{"compound": "trigonal ScTi2N3", "space_group": "P-3m1, no. 164", "method": "r2SCAN", "width of the hyperbolic range of photon energy [eV]": 0.20, "chroma C*": 50, "lightness L*": 71, "redness a*": 20, "yellowness b*": 46, "least plasma energy over polarisations [eV]": 3.81}
{"compound": "Ac3Pt7Cu2", "space_group": "R-3m", "method": "r2SCAN", "width of the hyperbolic range of photon energy [eV]": 0.00, "chroma C*": 5, "lightness L*": 80, "redness a*": -1, "yellowness b*": 5, "least plasma energy over polarisations [eV]": 2.83}
{"compound": "monoclinic La4GeI5", "space_group": "C2/m, no. 12", "method": "r2SCAN+rVV10", "width of the hyperbolic range of photon energy [eV]": 0.40, "chroma C*": 2, "lightness L*": 50, "redness a*": -2, "yellowness b*": -1, "least plasma energy over polarisations [eV]": 0.83}
{"compound": "monoclinic Ni2Co3O8", "space_group": "C2/m, no. 12", "method": "r2SCAN", "width of the hyperbolic range of photon energy [eV]": 0.00, "chroma C*": 4, "lightness L*": 65, "redness a*": -3, "yellowness b*": -1, "share of sunlight that a flat surface absorbs [%]": 63}